We ran r2SCAN on hexagonal Cu6LaCa2 (#191) and found that its conventional cell volume (9 atoms) is 179.4 Å³. We ran PET-OMat-S (machine-learned potential) on rhombohedral Ta3CP2 (#155) and found that its conventional cell volume (hexagonal axes) is 263.1 Å³, its number of atoms in the cell is 18 and its volume per atom is 14.61 Å³. When TiZrBi (I4/mmm) is calculated with PET-OMAD-S (machine-learned potential), the conventional cell volume is 260.2 Å³ and the number of formula units Z is 4. When orthorhombic indium oxyfluoride (InOF) (#70) is calculated with r2SCAN+rVV10, the conventional cell volume (Z = 16) is 622.1 Å³. When hexagonal chromium diboride (CrB2) (#194) is calculated with PBEsol, the conventional cell volume (Z = 4) is 91.98 Å³. When tetragonal Pb2Al2KCs (#99) is calculated with PBEsol, the conventional cell volume is 202.1 Å³ and the number of formula units Z is 1. When cubic NiCo2Fe (#225) is calculated with r2SCAN, the conventional cell volume is 177.4 Å³ and the number of atoms in the cell is 16. We ran r2SCAN on tetragonal zirconium dihydride and found that its conventional cell volume is 54.90 Å³ and its number of formula units Z is 2. When rhombohedral NbSTe (#160) is calculated with rev-vdW-DF2, the conventional cell volume (hexagonal axes) is 212.2 Å³ and the number of formula units Z is 3. We ran r2SCAN+rVV10 on cubic Ga4Cr (#229) and found that its conventional cell volume is 173.9 Å³ and its number of formula units Z is 2. We ran SevenNet-0 (machine-learned potential) on cubic GaAlCo2 (#225) and found that its conventional cell volume is 188.4 Å³ and its number of formula units Z is 4. We ran r2SCAN on CuP2O6 (I-42d) and found that its conventional cell volume is 489.2 Å³ and its number of formula units Z is 4. When P2-sodium cobalt oxide (#194) is calculated with mBEEF, the conventional cell volume (Z = 2) is 74.50 Å³ and the volume per atom is 9.312 Å³. We ran PBEsol on tetragonal SnIn4Te5 (#139) and found that its conventional cell volume is 592.4 Å³ and its number of formula units Z is 2. We ran r2SCAN on Ti3Nb3Al2 (Pmmm) and found that its conventional cell volume is 135.4 Å³ and its number of formula units Z is 1. We ran CHGNet 0.3.0 (machine-learned potential) on UOsGa5 (P4/mmm) and found that its conventional cell volume (Z = 1) is 128.0 Å³.